Computed values

Tl2ZnSiTe4 in I-42m, temperature: 600, bands: hse06, carriers: electrons, doping: 19
functional: AMSET without the carriers' screening of phonons (r2SCAN's bands fitted to HSE06's, with spin-orbit coupling)
Seebeck coefficient with 10¹⁹ electrons per cm³ at 600 K by AMSET: -336 μV/K
peak power factor with electrons at 600 K by AMSET: 7.9 μW/(cm K²)
peak power factor with electrons at 600 K by AMSET along the best axis: 11.4 μW/(cm K²)
ratio of the best axis's peak power factor with electrons at 600 K by AMSET to the worst axis's at that doping: 1.8
peak figure of merit with electrons at 600 K for an assumed lattice: 0.29

CsInSb4 in No. 5, temperature: 600, bands: hse06, carriers: electrons, doping: 19
functional: AMSET without the carriers' screening of phonons (r2SCAN's bands fitted to HSE06's, with spin-orbit coupling)
Seebeck coefficient with 10¹⁹ electrons per cm³ at 600 K by AMSET: -430 μV/K

MgCd2ZnAs4 in No. 4, temperature: 600, bands: hse06, carriers: electrons, doping: 19
functional: AMSET without the carriers' screening of phonons (r2SCAN's bands fitted to HSE06's, with spin-orbit coupling)
Seebeck coefficient with 10¹⁹ electrons per cm³ at 600 K by AMSET: -339 μV/K
peak power factor with electrons at 600 K by AMSET: 35.1 μW/(cm K²)
peak power factor with electrons at 600 K by AMSET along the best axis: 41.4 μW/(cm K²)
ratio of the best axis's peak power factor with electrons at 600 K by AMSET to the worst axis's at that doping: 1.5
peak figure of merit with electrons at 600 K for an assumed lattice: 1.09